Simulation summary

formula  space group  case  method  remark  result
ordered TiFeIrAl0.5Ga0.5  P-4m2  (1,1) superlattice  RPA@r2SCAN  -  formation energy -0.74 eV/atom
Fr2O12Po3Ta  R-3m  -  r²SCAN  -  volume 17.4 Å³/atom
LaAlGe  I41md  -  r²SCAN  -  plasma frequency 1.34 eV; rms Fermi velocity 4.02 ×10⁵ m/s; resistivity times mean free path 120 ×10⁻¹⁶ Ω m²; lowest plasma frequency 1.15 eV; highest plasma frequency 1.43 eV; resistivity times mean free path along best axis 108 ×10⁻¹⁶ Ω m²
lanthanum gadolinium oxide (La5Gd3O12)  P1  -  r²SCAN  -  bulk over shear modulus 2.69; longitudinal sound speed 5.41 km/s; transverse sound speed 2.70 km/s; mean sound speed 3.03 km/s; Debye temperature 348 K; minimum lattice thermal conductivity 0.90 W/(m K)
Hf3MoAl2  P-3m1  -  MACE-MPA-0 (machine-learned potential)  -  lowest optical phonon at the zone centre (negative if imaginary) 86.10 cm⁻¹
vanadium iron boride (VFeB4)  P6/mmm  -  r²SCAN  -  unscreened plasma energy of free electrons 1.73 eV; plasmonic quality −ε1/ε2 at 633 nm 0.17; sunlight absorbed by an opaque piece 40 %; daylight through a 10 nm film 20 %; mean interband ε2 from 800 to 2500 nm 49
strontium tin silicide (Sr3Sn2Si2)  Immm  -  r²SCAN  -  volume 29.7 Å³/atom
Co2NiSn3  Cmmm  -  r²SCAN  -  largest atomic moment 1.02 μB; magnetisation 0.00 T; size of the spin polarisation at Fermi level 0.00 %; lead of parallel spins over the best other order -32 meV per magnetic atom
barium germanate (BaGeO3)  R-3m  constrained to the BaSiO3 lattice  PBEsol  -  elastic constant C33 445.5 GPa; elastic constant C44 76.88 GPa; Poisson's ratio (Hill average) 0.290; longitudinal speed of sound in a polycrystal 6.666 km/s; transverse speed of sound in a polycrystal 3.626 km/s; elastic Debye temperature 530.9 K
BaCaF5LuN2O2Si2  I-4  -  r²SCAN  -  density 5.11 g/cm³; energy above competing phases 265 meV/atom; cohesive energy 5.74 eV/atom
yttrium phosphide (YP2)  P21/c  -  r²SCAN  metallic, and in good metals electrons carry most of the heat  bulk over shear modulus 1.44; longitudinal sound speed 6.32 km/s; transverse sound speed 3.80 km/s; mean sound speed 4.20 km/s; Debye temperature 462 K; minimum lattice thermal conductivity 1.1 W/(m K)
PRh4Si  R-3m  -  r²SCAN  -  absorption of a small sphere in water (400 to 700 nm) 25 μm²/μm³; absorption of a small sphere in water (700 to 1350 nm) 5.2 μm²/μm³
NaAc2USe6  R3  -  r2SCAN+rVV10  -  volume 31.0 Å³/atom
Cd2Mg2S4SeTeZn2  Cm  (2,2) superlattice  MACE-MPA-0 (machine-learned potential)  -  formation energy -0.84 eV/atom
Mg6GaO8  Fm-3m  -  r²SCAN  -  mean phonon frequency 374 cm-1; Debye temperature of the mean phonon frequency 717 K; widest phonon gap 0 cm-1; zero point energy 69.5 meV/atom; isochoric specific heat at 298 K 0.828 J/(g K)
intermetallic Ba2Au4In3Bi  P-4m2  -  r²SCAN  -  resistivity times mean free path along worst axis 53.2 ×10⁻¹⁶ Ω m²